Simulation summary

Ba2P2O7 (Pnma), 600 K / DFT-r2SCAN / lattice thermal conductivity within one 100 nm grain (a): 0.86 W/(m K) / lattice thermal conductivity within one 100 nm grain (b): 0.85 W/(m K) / lattice thermal conductivity within one 100 nm grain (c): 0.69 W/(m K)
EuSnSbO6 (P312), 600 K / DFT-r2SCAN / lattice thermal conductivity within one 100 nm grain (a): 3.9 W/(m K) / lattice thermal conductivity within one 100 nm grain (b): 3.9 W/(m K) / lattice thermal conductivity within one 100 nm grain (c): 3.0 W/(m K)
Ca2HoTaO6 (P21/c), 600 K / DFT-r2SCAN / lattice thermal conductivity within one 100 nm grain (a): 1.6 W/(m K) / lattice thermal conductivity within one 100 nm grain (b): 1.6 W/(m K) / lattice thermal conductivity within one 100 nm grain (c): 1.7 W/(m K)
GdBi2O4Br (P4/mmm), 600 K / DFT-r2SCAN / lattice thermal conductivity within one 100 nm grain (a): 3.6 W/(m K) / lattice thermal conductivity within one 100 nm grain (b): 3.6 W/(m K) / lattice thermal conductivity within one 100 nm grain (c): 0.56 W/(m K)
YMoN3 (P21/m), at 600 K / DFT-r2SCAN / lattice thermal conductivity within one 100 nm grain (a): 3.8 W/(m K) / lattice thermal conductivity within one 100 nm grain (b): 7.7 W/(m K) / lattice thermal conductivity within one 100 nm grain (c): 3.2 W/(m K)
Fe3O2(PO4)2 (P21/c), 600 K / r²SCAN+U / lattice thermal conductivity within one 100 nm grain (a): 1.6 W/(m K) / lattice thermal conductivity within one 100 nm grain (b): 1.9 W/(m K) / lattice thermal conductivity within one 100 nm grain (c): 1.6 W/(m K)
orthorhombic SrBi2Nb2O9, 300 K / DFT-r2SCAN / lattice thermal conductivity within one 100 nm grain (a): 0.93 W/(m K) / lattice thermal conductivity within one 100 nm grain (b): 1.5 W/(m K) / lattice thermal conductivity within one 100 nm grain (c): 1.6 W/(m K)
CaY2Se4 (Imma), at 300 K / r²SCAN+rVV10 / lattice thermal conductivity within one 100 nm grain (a): 3.6 W/(m K) / lattice thermal conductivity within one 100 nm grain (b): 2.4 W/(m K) / lattice thermal conductivity within one 100 nm grain (c): 2.8 W/(m K)